DFT results

## ScNiF6 [R-3]
r2SCAN results
volume of the conventional unit cell (hexagonal axes, Z = 3): 310.8 Å³

## Mn4TlAl [Cmmm]
PET-OMat-S (machine-learned potential) results
unit-cell volume (12 atoms): 160.6 Å³

## AgBSi [P6$_3$/mmc]
PBEsol results
conventional cell volume: 82.48 Å³
number of atoms in the cell: 6

## PdPtSn4 [P4/mmm]
MACE-MPA-0 (machine-learned potential) results
unit cell volume: 142.2 Å³
number of atoms in the cell: 6

## HfAu$_3$ [Pmmn]
revTPSS results
volume of the conventional unit cell (Z = 2): 140.2 Å³

## Ir$_2$RuSi [I4/mcm]
r2SCAN results
volume of the unit cell: 217.6 Å³
number of atoms in the cell: 16
volume per atom: 13.60 Å³

## Ag2O3 [Fdd2]
AM05 results
volume of the unit cell: 501.5 Å³
number of formula units Z: 8

## Lu$_3$AlO [Pm$\bar{3}$m]
HSE06 results
unit-cell volume (5 atoms): 97.72 Å³

## MgSnSSe [R3m]
PBE results
unit cell volume (hexagonal axes, Z = 3): 277.7 Å³

## VSb2S6 [R3]
rev-vdW-DF2 results
unit cell volume (hexagonal axes): 616.8 Å³
number of atoms in the cell: 27

## Pt$_4$AgAu [C2/m]
r2SCAN results
unit cell volume (72 atoms): 1148 Å³

## Cs$_2$HgS$_2$O$_6$ [R$\bar{3}$m]
BLYP results
volume of the conventional unit cell (hexagonal axes, Z = 3): 633.1 Å³

## B4P2AsSb [P-4m2]
HISS results
cell volume V (Z = 1): 106.7 Å³
volume per atom: 13.34 Å³

## Na$_2$AcYTe$_4$ [P2/m]
MS0 results
unit-cell volume (Z = 1): 274.4 Å³
volume per atom: 34.30 Å³

## MgLaAg$_2$Cu$_2$ [P$\bar{3}$m1]
PBEsol results
cell volume V: 115.2 Å³
number of formula units Z: 1

## Ti$_2$GeO$_6$ [Pnnm]
r2SCAN results
cell volume (18 atoms): 181.4 Å³

## Li$_2$Hg$_2$GeTe$_5$ [P1]
r2SCAN results
unit-cell volume: 323.1 Å³
number of formula units Z: 1
volume per atom: 32.31 Å³

## Sn$_3$WO$_6$ [R$\bar{3}$]
r2SCAN results
volume of the unit cell (hexagonal axes): 888.0 Å³
number of atoms in the cell: 60
volume per atom: 14.80 Å³

## copper germanium sulphide [Cm]
HSE06 results
volume of the unit cell (24 atoms): 450.3 Å³

## La$_5$Pb$_4$ [Pnma]
r²SCAN+rVV10 results
conventional cell volume (36 atoms): 1228 Å³

## thorium monotelluride [Fm$\bar{3}$m]
r²SCAN+rVV10 results
volume of the conventional unit cell: 249.4 Å³
number of atoms in the cell: 8
volume per atom: 31.17 Å³

## V$_6$Mo$_3$MnCr$_2$ [Cmmm]
HSE06 results
volume of the conventional unit cell: 311.2 Å³
number of atoms in the cell: 24

## LiMg4RhF12 [P21]
r2SCAN results
volume of the conventional unit cell (36 atoms): 399.2 Å³
volume per atom: 11.09 Å³

## Co2VGa [Fm-3m]
rev-vdW-DF2 results
volume of the unit cell (16 atoms): 187.7 Å³

## delafossite AgAlO2 [R-3m]
r2SCAN results
conventional cell volume (hexagonal axes, Z = 3): 132.0 Å³
volume per atom: 11.00 Å³

## YInSb2O8 [P2/c]
HSE06 results
unit cell volume (Z = 2): 296.4 Å³
volume per atom: 12.35 Å³

## antiperovskite Sr3SnO [Pm-3m]
r2SCAN results
unit-cell volume (Z = 1): 136.8 Å³

## SrCaSc2P2O2 [Pm]
r²SCANh results
unit cell volume: 181.6 Å³
number of formula units Z: 1
volume per atom: 22.70 Å³

## Mg$_4$TeSe$_3$ [P$\bar{4}$3m]
r²SCAN+rVV10 results
volume of the conventional unit cell: 222.1 Å³
number of formula units Z: 1
volume per atom: 27.76 Å³

## TaNbPt$_2$S$_6$Se$_2$ [Cm]
HSE06+D3(BJ) results
unit-cell volume: 433.8 Å³
number of atoms in the cell: 24
volume per atom: 18.08 Å³

## Mn$_2$PtPd$_3$Ni$_6$ [Pmm2]
PBE results
unit cell volume: 155.4 Å³
number of formula units Z: 1

## Ga$_5$As$_4$Sb [Cm]
PBEsol results
cell volume: 475.1 Å³
number of formula units Z: 2